crystal, space group, system, functional, result
ZnBeO2, Pna21, carriers: electrons, a thermal average over PBEsol's bands (fitted to HSE06's), n-type conductivity effective mass from HSE06 bands 0.404 m₀
YAgTe2, "P-421m, #113", -, "a thermal average over PBEsol's bands (fitted to HSE06's, with spin-orbit coupling)", n-type conductivity effective mass from HSE06 bands 0.476 m₀; valence-band conductivity effective mass based on HSE06 bands 0.439 m₀